Simulation summary

FeSi-type RuSi (space group P2_13) | DFT (r2SCAN) | temperature coefficient of the valence band edge at room temperature (fixed lattice) 0.02 meV/K | zero-point renormalization of the valence band maximum at fixed lattice parameters 12 meV | valence band edge shift at room temperature (fixed lattice) 16 meV
EuB2S4 (space group P2_1/c) | DFT (r2SCAN) | elastic tensor component C46 -10.9 GPa
BaCu2Ga2Al (space group Cmcm) | DFT (r2SCAN) | aluminum electric field gradient (Vzz) 1.15 ×10²¹ V/m² | EFG asymmetry parameter η at the Al site 0.75 | absolute value of the nuclear quadrupole coupling constant of aluminum 4.08 MHz | maximum aluminum nuclear quadrupole resonance (NQR) frequency 1.12 MHz
K3Cr2VTe6 (space group C2/m) | hybrid DFT (HSE06) | theoretical lowest direct bandgap 0.64 eV
Tb2Pd2In (space group P4/mbm) | DFT (r2SCAN) | unscreened plasma frequency 3.77 eV | Fermi velocity vF (rms) 4.85 ×10⁵ m/s | λ × ρ0 18.7 ×10⁻¹⁶ Ω m² | smallest principal plasma frequency 3.44 eV | largest principal value of ωp 4.35 eV | product of resistivity and electron mean free path along the most favourable axis 14.9 ×10⁻¹⁶ Ω m²
BaSr(CN2)2 (space group P4/nbm) | r²SCAN+U ΔSCF, scaled to measurement | estimated lowest 4f→5d absorption energy of Ce³⁺ 2.58 eV
Cs2Rb3InI6 (space group C2/m) | r²SCAN+rVV10 | cesium electric field gradient (Vzz) 0.22 ×10²¹ V/m² | EFG asymmetry parameter η at the Cs site 0.82 | absolute value of the nuclear quadrupole coupling constant of cesium 0.018 MHz | maximum cesium nuclear quadrupole resonance (NQR) frequency 0.004 MHz | indium electric field gradient (Vzz) -0.59 ×10²¹ V/m² | EFG asymmetry parameter η at the In site 0.22
AgCoCrF6 (space group P-31c) | r²SCAN+U | cobalt site moment 2.65 μB | chromium site moment 2.42 μB | fluorine site moment 0.04 μB